- LaRu2SiAs [I4mm]: r²SCAN elastic constant (C11) 270 GPa, elastic constant (C12) 111 GPa, elastic constant (C13) 74.5 GPa, elastic constant (C33) 155 GPa, elastic constant (C44) 82.9 GPa, elastic constant (C66) 119 GPa
- rhombohedral AlGa₃InP₅ [R3m], cell parameters taken from InGa₃AlAs₅: HSE lowest optical phonon at the zone centre (negative if imaginary) 53.25 cm⁻¹
- trigonal InSiTe₃ [P-31m], Li incorporated on the In sublattice (LiIn), 1 of 6 replaced: PET-OMAD-S+D3(BJ) (machine-learned potential) substitution energy -0.2 eV
- BaAl(BO3)F2 [P-62c]: r²SCAN elastic constant (C11) 165 GPa, elastic constant (C12) 78.7 GPa, elastic constant (C13) 41.4 GPa, elastic constant (C33) 98.2 GPa, elastic constant (C44) 42.4 GPa